First-principles data

Crystal, Symmetry, Functional, Result
Li3TiV2O6, P-1, r2SCAN+U, total magnetic moment per formula unit 0.00 μB
delafossite CuTaN2, R-3m, r2SCAN+rVV10, magnetic moment per formula unit 0.00 μB